| formula | space group | method | result |
|---|---|---|---|
| BeCl4GaLi | P2_1/m | r2SCAN+rVV10 shifted to the HSE06 gap | n∞ 1.86; high-frequency dielectric constant 3.48; 589 nm refractive index 1.91; long-wavelength birefringence 0.058; double refraction for 589 nm light 0.064; Abbe number 28 |
| AcCrO4 | I4_1/amd | r2SCAN+U shifted to the HSE06 gap | n∞ 1.98; high-frequency dielectric constant 3.91; 589 nm refractive index 2.04; long-wavelength birefringence 0.134; double refraction for 589 nm light 0.124; direct absorption onset at α = 1 μm⁻¹ 2.37 eV |
| Ag2F8SnSr | P2/m | r2SCAN shifted to the HSE06 gap | n∞ 1.56; high-frequency dielectric constant 2.42; 589 nm refractive index 1.57; long-wavelength birefringence 0.016; double refraction for 589 nm light 0.015; Abbe number 51 |
| AuIrS2 | R-3m | r2SCAN shifted to the HSE06 gap | n∞ 3.10; high-frequency dielectric constant 9.64; 589 nm refractive index 3.47; long-wavelength birefringence 0.127; double refraction for 589 nm light 0.256; direct absorption onset at α = 1 μm⁻¹ 2.50 eV |
| CrNO5Ta2 | P2_1 | r2SCAN+U shifted to the HSE06 gap | n∞ 2.38; high-frequency dielectric constant 5.65; 589 nm refractive index 2.48; long-wavelength birefringence 0.112; double refraction for 589 nm light 0.116; Abbe number 17 |
| In3ScSe6Y2 | C2/m | r2SCAN+rVV10 shifted to the HSE06 gap | n∞ 3.00; high-frequency dielectric constant 8.97; 589 nm refractive index 3.60; long-wavelength birefringence 0.227; double refraction for 589 nm light 0.541; direct absorption onset at α = 1 μm⁻¹ 2.00 eV |
| C11H8CdClN3S | P-1 | r2SCAN+rVV10 shifted to the HSE06 gap | n∞ 1.88; high-frequency dielectric constant 3.52; 589 nm refractive index 1.94; long-wavelength birefringence 0.374; double refraction for 589 nm light 0.444; Abbe number 17 |
| C18H12ClN2O2Rh | P-1 | r2SCAN+rVV10 shifted to the HSE06 gap | n∞ 2.00; high-frequency dielectric constant 4.02; 589 nm refractive index 2.22; long-wavelength birefringence 0.630; double refraction for 589 nm light 0.989; direct absorption onset at α = 1 μm⁻¹ 2.72 eV |
| F12RbTl2V3 | R-3m | r2SCAN+U shifted to the HSE06 gap | n∞ 1.60; high-frequency dielectric constant 2.56; 589 nm refractive index 1.62; long-wavelength birefringence 0.054; double refraction for 589 nm light 0.054; Abbe number 41 |
| Cu6CrO8 | Pm-3 | r2SCAN+U shifted to the HSE06 gap | n∞ 2.92; high-frequency dielectric constant 8.54; 589 nm refractive index 3.47; direct absorption onset at α = 1 μm⁻¹ 2.51 eV; calculated onset–gap separation (E_onset − E_gap) 0.06 eV; direct absorption onset at α = 10 μm⁻¹ 2.52 eV |
| Cs4O12Pu3Sr | Im-3m | r2SCAN shifted to the HSE06 gap | n∞ 2.31; high-frequency dielectric constant 5.32; 589 nm refractive index 3.40; direct absorption onset at α = 1 μm⁻¹ 2.06 eV; calculated onset–gap separation (E_onset − E_gap) 0.21 eV; direct absorption onset at α = 10 μm⁻¹ 2.09 eV |
| FeSe2Tl | C2/m | r2SCAN+rVV10 shifted to the HSE06 gap | n∞ 3.00; high-frequency dielectric constant 9.03; 589 nm refractive index 3.99; long-wavelength birefringence 0.171; double refraction for 589 nm light 0.356; direct absorption onset at α = 1 μm⁻¹ 1.97 eV |
| C16H17N3O3 | P-1 | r2SCAN+rVV10 shifted to the HSE06 gap | n∞ 1.72; high-frequency dielectric constant 2.97; 589 nm refractive index 1.76; long-wavelength birefringence 0.155; double refraction for 589 nm light 0.180; Abbe number 26 |
| Br6CdCs2Mg | R-3m | r2SCAN+rVV10 shifted to the HSE06 gap | n∞ 1.83; high-frequency dielectric constant 3.36; 589 nm refractive index 1.87; long-wavelength birefringence 0.005; double refraction for 589 nm light 0.005; Abbe number 29 |
| HIPbSe | P6_3mc | r2SCAN shifted to the HSE06 gap + spin-orbit coupling | n∞ 2.53; high-frequency dielectric constant 6.41; 589 nm refractive index 2.87; long-wavelength birefringence 0.217; double refraction for 589 nm light 0.377; direct absorption onset at α = 1 μm⁻¹ 2.54 eV |
| Cl4Cu2KTl | I222 | r2SCAN+rVV10 shifted to the HSE06 gap | n∞ 1.91; high-frequency dielectric constant 3.66; 589 nm refractive index 1.97; long-wavelength birefringence 0.012; double refraction for 589 nm light 0.015; Abbe number 21 |
| CsIO3 | Pmn2_1 | r2SCAN shifted to the HSE06 gap | n∞ 1.85; high-frequency dielectric constant 3.42; 589 nm refractive index 1.89; long-wavelength birefringence 0.110; double refraction for 589 nm light 0.124; Abbe number 27 |
| Cu6GeSe8W | P6_3mc | r2SCAN shifted to the HSE06 gap | n∞ 2.91; high-frequency dielectric constant 8.46; 589 nm refractive index 3.37; long-wavelength birefringence 0.004; double refraction for 589 nm light 0.018; direct absorption onset at α = 1 μm⁻¹ 1.40 eV |
| LiPaS4V | Imma | r2SCAN shifted to the HSE06 gap | n∞ 2.60; high-frequency dielectric constant 6.75; 589 nm refractive index 3.19; long-wavelength birefringence 0.167; double refraction for 589 nm light 0.405; direct absorption onset at α = 1 μm⁻¹ 1.98 eV |
| Li7FeO5F | P1 | r2SCAN+U shifted to the HSE06 gap | n∞ 1.82; high-frequency dielectric constant 3.29; 589 nm refractive index 2.05; long-wavelength birefringence 0.135; double refraction for 589 nm light 0.234; direct absorption onset at α = 1 μm⁻¹ 2.28 eV |
| BaZnPuO5 | C2/c | r2SCAN shifted to the HSE06 gap | n∞ 2.13; high-frequency dielectric constant 4.53; 589 nm refractive index 2.29; long-wavelength birefringence 0.056; double refraction for 589 nm light 0.245; direct absorption onset at α = 1 μm⁻¹ 2.47 eV |
| C10H11N3O4 | P-1 | r2SCAN+rVV10 shifted to the HSE06 gap | n∞ 1.75; high-frequency dielectric constant 3.05; 589 nm refractive index 1.79; long-wavelength birefringence 0.372; double refraction for 589 nm light 0.429; Abbe number 21 |
| Cl2N4Sr4W | P2_1/m | r2SCAN shifted to the HSE06 gap | n∞ 2.02; high-frequency dielectric constant 4.09; 589 nm refractive index 2.09; long-wavelength birefringence 0.040; double refraction for 589 nm light 0.046; Abbe number 19 |
| B4MoTb | Pbam | r2SCAN shifted to the HSE06 gap | n∞ 5.41; high-frequency dielectric constant 29.3; 589 nm refractive index 3.88; long-wavelength birefringence 0.536; double refraction for 589 nm light 0.265; direct absorption onset at α = 1 μm⁻¹ 0.61 eV |